First-principles data

| crystal | symmetry | method | result |
|---|---|---|---|
| Ca2Zn2Si3 | Cmcm | DFT-r2SCAN | average QTAIM atomic volume of Ca 13.7 Å^3; average QTAIM atomic volume of Zn 16.2 Å^3; average QTAIM atomic volume of Si 24.5 Å^3 |
| MgZrN2 | R-3m | DFT-r2SCAN | average QTAIM atomic volume of Mg 5.0 Å^3; average QTAIM atomic volume of Zr 10.4 Å^3; average QTAIM atomic volume of N 15.3 Å^3 |
| MnCoSi | P-62m | DFT-r2SCAN | average QTAIM atomic volume of Mn 10.6 Å^3; average QTAIM atomic volume of Co 12.2 Å^3; average QTAIM atomic volume of Si 13.3 Å^3 |
| Sr2MgPd4In3 | P-4m2 | DFT-r2SCAN | average QTAIM atomic volume of Sr 20.2 Å^3; average QTAIM atomic volume of Mg 8.2 Å^3; average QTAIM atomic volume of Pd 28.5 Å^3; average QTAIM atomic volume of In 23.4 Å^3 |
| La2PBr2 | P-3m1 | r²SCAN+rVV10 | average QTAIM atomic volume of La 22.9 Å^3; average QTAIM atomic volume of P 32.1 Å^3; average QTAIM atomic volume of Br 39.1 Å^3 |
| SrMg2In3 | Cmcm | DFT-r2SCAN | average QTAIM atomic volume of Sr 22.7 Å^3; average QTAIM atomic volume of Mg 9.2 Å^3; average QTAIM atomic volume of In 41.7 Å^3 |
| ScMg2Ir | Cmcm | DFT-r2SCAN | average QTAIM atomic volume of Sc 13.2 Å^3; average QTAIM atomic volume of Mg 7.8 Å^3; average QTAIM atomic volume of Ir 49.5 Å^3 |
| Nb3TeCl7 | P-3m1 | r²SCAN+rVV10 | average QTAIM atomic volume of Nb 13.5 Å^3; average QTAIM atomic volume of Te 36.2 Å^3; average QTAIM atomic volume of Cl 25.9 Å^3 |